Computed values

At the r²SCAN level, CaMgZnN2 [P-3m1] shows a unit-cell volume of 126.5 Å³, a number of formula units Z of 2 and a volume per atom of 12.65 Å³.
According to PET-MAD-S 1.6 (machine-learned potential), VIr3In2 [P4/mmm, no. 123] has a cell volume of 95.17 Å³, a number of atoms in the cell of 6 and a volume per atom of 15.86 Å³.
According to GGA-PBEsol, La2AgAs2S [C2/m, no. 12] has a unit-cell volume of 582.4 Å³, a number of formula units Z of 4 and a volume per atom of 24.27 Å³.
According to r²SCAN, CdZn5O6 [P3m1] has a conventional cell volume (12 atoms) of 149.6 Å³ and a volume per atom of 12.47 Å³.
According to TPSS, ScAlN2 [P4/nmm, no. 129] has a unit-cell volume of 80.94 Å³, a number of formula units Z of 2 and a volume per atom of 10.12 Å³.
At the HSE level, Sr2TaPt4Si3 [P-4m2, no. 115] shows a volume of the conventional unit cell of 189.0 Å³ and a number of atoms in the cell of 10.
According to DFT-LDA, Ag5Zn [P-6m2, no. 187] has a unit cell volume of 94.05 Å³ and a number of formula units Z of 1.
According to r²SCAN, SrNiGa3 [I4mm] has a conventional cell volume (Z = 2) of 191.1 Å³.
At the r²SCAN+U level, La7MgMn4Fe3O24 [R3, no. 146] shows a unit cell volume (hexagonal axes) of 1388 Å³, a number of formula units Z of 3 and a volume per atom of 11.86 Å³.
According to r²SCAN, Mn4FeGa [Cm] has a cell volume V of 164.5 Å³ and a number of formula units Z of 2.
According to GAM, InSc2AlSb4 [R3m] has a unit cell volume (hexagonal axes) of 865.0 Å³ and a number of atoms in the cell of 24.
According to r²SCAN, MgAu2Ga2 [P63/mmc, no. 194] has a cell volume of 196.3 Å³, a number of atoms in the cell of 10 and a volume per atom of 19.63 Å³.
According to r²SCAN, TlTaO3 [R3m] has a unit cell volume (hexagonal axes, 60 atoms) of 905.4 Å³.
According to HSE, Cd4BeSTe4 [R3m] has a unit cell volume (hexagonal axes) of 918.0 Å³ and a number of formula units Z of 3.
At the r²SCAN+U level, CrP2O6 [C2/c, no. 15] shows a cell volume V of 430.2 Å³, a number of atoms in the cell of 36 and a volume per atom of 11.95 Å³.
At the r²SCAN level, MnGe4Te5 [I4] (remark: not the ground state) shows a unit-cell volume (Z = 2) of 534.1 Å³.